C9H12ClCuN5O6 (P-1); r2SCAN+rVV10; splitting between the top valence band and the next same-spin band: 0.05 eV; depth of the opposite-spin valence-band top below the VBM: 0.02 eV